Simulation summary

## CaPdF₆ (calcium palladium fluoride) in R-3, electron transport
r2SCAN with spin–orbit coupling results
remark: The electrons are so heavy that they may hop rather than move in bands, which the calculation assumes
thermopower S with 1e+18 carriers/cm³ at 300 K: -816 μV/K
thermopower S with 1e+19 carriers/cm³ at 300 K: -618 μV/K
thermopower S with 1e+20 carriers/cm³ at 300 K: -420 μV/K
thermopower S with 1e+21 carriers/cm³ at 300 K: -226 μV/K

## rutile magnesium difluoride, free holes
HSE06 with spin–orbit coupling results
thermopower S with 1e+18 carriers/cm³ at 300 K: 635 μV/K
thermopower S with 1e+19 carriers/cm³ at 300 K: 437 μV/K
thermopower S with 1e+20 carriers/cm³ at 300 K: 245 μV/K
thermopower S with 1e+21 carriers/cm³ at 300 K: 89 μV/K

## parascandolaite (potassium trifluoromagnesate), electron transport
r2SCAN with spin–orbit coupling results
thermopower S with 1e+18 carriers/cm³ at 300 K: -409 μV/K
thermopower S with 1e+19 carriers/cm³ at 300 K: -218 μV/K
thermopower S with 1e+20 carriers/cm³ at 300 K: -71 μV/K

## Ag6SiO4(SeO4) in I41/amd, holes
r2SCAN with spin–orbit coupling results
remark: The undoped crystal's own electrons and holes change the coefficient by 10 μV/K or more up to 10²⁰ per cm³ at 300 K, up to 10²⁰ at 600 K and up to 10²¹ at 900 K, and the second set's often at heavier doping and lower temperature too. Those values, of which some even have their sign reversed, hang on the gap, and on giving electrons and holes the same relaxation time. r2SCAN can close a real gap. HSE06 gives these bands a gap of 0.81 eV
thermopower S with 1e+18 carriers/cm³ at 300 K: -44 μV/K
thermopower S with 1e+20 carriers/cm³ at 300 K: 129 μV/K

## KMo₃Se₃ (potassium molybdenum selenide) in P6₃/m, free holes
r2SCAN with spin–orbit coupling results
remark: The undoped crystal's own electrons and holes change the coefficient by 10 μV/K or more up to 10²⁰ per cm³ at 300 K, up to 10²⁰ at 600 K and up to 10²⁰ at 900 K, and the second set's often at heavier doping and lower temperature too. Those values, of which some even have their sign reversed, hang on the overlap, and on giving electrons and holes the same relaxation time. r2SCAN can close a real gap. HSE06 gives these bands no gap
thermopower S with 1e+18 carriers/cm³ at 300 K: -1 μV/K
thermopower S with 1e+19 carriers/cm³ at 300 K: 4 μV/K

## ditantalum pentoxide (Ta₂O₅) in C2/m, free holes
r2SCAN with spin–orbit coupling results
thermopower S with 1e+18 carriers/cm³ at 300 K: 666 μV/K
thermopower S with 1e+19 carriers/cm³ at 300 K: 467 μV/K
thermopower S with 1e+20 carriers/cm³ at 300 K: 271 μV/K
thermopower S with 1e+21 carriers/cm³ at 300 K: 101 μV/K

## 2H-tungsten(IV) selenide, free holes
r2SCAN with spin–orbit coupling results
remark: The undoped crystal's own electrons and holes change the coefficient by 10 μV/K or more up to 10¹⁸ per cm³ at 900 K, and the second set's often at heavier doping and lower temperature too. Those values hang on the gap, and on giving electrons and holes the same relaxation time. r2SCAN usually makes a gap too narrow. HSE06 gives these bands a gap of 1.40 eV
thermopower S with 1e+18 carriers/cm³ at 300 K: 470 μV/K
thermopower S with 1e+19 carriers/cm³ at 300 K: 276 μV/K
thermopower S with 1e+20 carriers/cm³ at 300 K: 134 μV/K
thermopower S with 1e+21 carriers/cm³ at 300 K: 36 μV/K

## cesium hexaiodoplatinate(IV) (Cs₂PtI₆) in Fm-3m, electron transport
HSE06 with spin–orbit coupling results
thermopower S with 1e+18 carriers/cm³ at 300 K: -460 μV/K
thermopower S with 1e+19 carriers/cm³ at 300 K: -266 μV/K
thermopower S with 1e+20 carriers/cm³ at 300 K: -102 μV/K
thermopower S with 1e+21 carriers/cm³ at 300 K: -23 μV/K

## LiLa4AuO8 in Cmmm, electrons
HSE06 with spin–orbit coupling results
thermopower S with 1e+18 carriers/cm³ at 300 K: -597 μV/K
thermopower S with 1e+19 carriers/cm³ at 300 K: -399 μV/K
thermopower S with 1e+20 carriers/cm³ at 300 K: -201 μV/K
thermopower S with 1e+21 carriers/cm³ at 300 K: -39 μV/K

## Sr₃In₂O₆ (strontium indium oxide) in I4/mmm, free holes
HSE06 with spin–orbit coupling results
thermopower S with 1e+18 carriers/cm³ at 300 K: 550 μV/K
thermopower S with 1e+19 carriers/cm³ at 300 K: 353 μV/K
thermopower S with 1e+20 carriers/cm³ at 300 K: 167 μV/K
thermopower S with 1e+21 carriers/cm³ at 300 K: 36 μV/K

## tungsten dioxydifluoride (WO₂F₂) in Pmc2₁, electron transport
HSE06 with spin–orbit coupling results
thermopower S with 1e+18 carriers/cm³ at 300 K: -549 μV/K
thermopower S with 1e+19 carriers/cm³ at 300 K: -350 μV/K
thermopower S with 1e+20 carriers/cm³ at 300 K: -155 μV/K
thermopower S with 1e+21 carriers/cm³ at 300 K: -23 μV/K

## ordered BaTe₀.₅Se₁.₅ in Immm, electron transport
HSE06 with spin–orbit coupling results
thermopower S with 1e+18 carriers/cm³ at 300 K: -3 μV/K
thermopower S with 1e+19 carriers/cm³ at 300 K: -2 μV/K
thermopower S with 1e+20 carriers/cm³ at 300 K: 3 μV/K

## rhodium triphosphide (RhP₃) in Im-3, electron transport
r2SCAN with spin–orbit coupling results
remark: The undoped crystal's own electrons and holes change the coefficient by 10 μV/K or more up to 10²¹ per cm³ at 300 K, up to 10²¹ at 600 K and up to 10²¹ at 900 K, and the second set's often at heavier doping and lower temperature too. Those values hang on the overlap, and on giving electrons and holes the same relaxation time. r2SCAN can close a real gap. HSE06 gives these bands no gap
thermopower S with 1e+18 carriers/cm³ at 300 K: -25 μV/K
thermopower S with 1e+19 carriers/cm³ at 300 K: -27 μV/K
thermopower S with 1e+20 carriers/cm³ at 300 K: -40 μV/K
thermopower S with 1e+21 carriers/cm³ at 300 K: -45 μV/K

## zirconium triselenide (ZrSe₃) in P2₁/m, free holes
HSE06 with spin–orbit coupling results
thermopower S with 1e+18 carriers/cm³ at 300 K: 500 μV/K
thermopower S with 1e+19 carriers/cm³ at 300 K: 306 μV/K
thermopower S with 1e+20 carriers/cm³ at 300 K: 133 μV/K
thermopower S with 1e+21 carriers/cm³ at 300 K: 37 μV/K

## aluminium antimonate (AlSbO₄) in Cmmm, free holes
HSE06 with spin–orbit coupling results
thermopower S with 1e+18 carriers/cm³ at 300 K: 528 μV/K
thermopower S with 1e+19 carriers/cm³ at 300 K: 332 μV/K
thermopower S with 1e+20 carriers/cm³ at 300 K: 152 μV/K
thermopower S with 1e+21 carriers/cm³ at 300 K: 43 μV/K

## ZnPtF₆ (zinc platinum fluoride) in R-3, electron transport
HSE06 with spin–orbit coupling results
thermopower S with 1e+18 carriers/cm³ at 300 K: -701 μV/K
thermopower S with 1e+19 carriers/cm³ at 300 K: -502 μV/K
thermopower S with 1e+20 carriers/cm³ at 300 K: -306 μV/K
thermopower S with 1e+21 carriers/cm³ at 300 K: -128 μV/K